Simulation summary

formula	symmetry	method	result
Ag3Al	No. 59	DFT (r2SCAN)	NN Ag–Al separation 2.83 Å; minimum Ag–Ag interatomic distance 2.84 Å
Y2Rh2Sb	No. 71	DFT (r2SCAN)	minimum Rh–Rh interatomic distance 2.65 Å; NN Rh–Sb separation 2.70 Å; NN Y–Rh separation 2.91 Å
Si	No. 206	DFT (r2SCAN)	minimum Si–Si interatomic distance 2.32 Å
AgCuF3	P63/mmc	r2SCAN+U	NN Cu–F separation 1.85 Å; NN Ag–F separation 2.45 Å